First-principles data

Calculations on orthorhombic silicon carbide [Imm2, no. 44] (at 5 GPa) with PBEsol yield a lowest optical phonon frequency at Γ (imaginary shown as negative) of 235.6 cm⁻¹, a κ$_{l}$,avg (300 K) of 223.2 W/m·K and a mean κ$_{lat}$ of the monoisotopic crystal at room temperature of 242.7 W/m·K. When SiC (6H, P63mc) at ambient pressure is measured, the thermal conductivity is 4.9 W/(cm K) (300 K).